r2SCAN run on YTa3O9 (P1) finished: electron density of states mass = 1.3 m_e, effective density of conduction states at 300 K = 3.5e+19 per cm³, distance to the next conduction band = 0.07 eV, hole mass = 7.6 m_e, hole density of states mass = 12 m_e, effective density of valence states at 300 K = 1.1e+21 per cm³
r2SCAN run on HfO2(100) (C2/m) finished: surface energy = 1.17 J/m2
r2SCAN run on VCoNiZn (P4mm) finished: colour CIELAB (L*) = 78, colour CIELAB (a*) = 1, colour CIELAB (b*) = -1, colour CIELAB (C*) = 1
r2SCAN run on Mg2NbO2F3 (Pm) finished: bulk modulus = 84 GPa
r2SCAN+rVV10 run on zircon-type terbium vanadate (100) on hexagonal cadmium selenide (10-10) finished: work of separation = 0.336 J/m², shortest distance across = 2.39 Å, interface dipole = -0.640 eV
HSE06 run on TlCuAsBr6 (C2) finished: sizes of the largest moments within atomic spheres (Cu) = 0.55 μB
r2SCAN with HSE06 band edges run on Dion–Jacobson CsBa2Ta3O10, Cs on the Ba site (remark: further charges may be stable) finished: zero phonon line (electron capture at charge 0) = 2.67 eV, relaxation energy (electron capture at charge 0) = 1.18 eV, mean phonon energy (electron capture at charge 0) = 50 meV, lower bound on the Huang Rhys factor (electron capture at charge 0) = 23.6, classical barrier to nonradiative capture (electron capture at charge 0) = 0.47 eV, emission peak if radiative (electron capture at charge 0) = 1.50 eV
r2SCAN run on Ca5P3H (P63/mcm) finished: electron Frohlich coupling = 2.11, electron polaron binding = 74 meV, electron polaron mass = 1.9 m_e, hole Frohlich coupling = 1.00, hole polaron binding = 34 meV, hole polaron mass = 0.32 m_e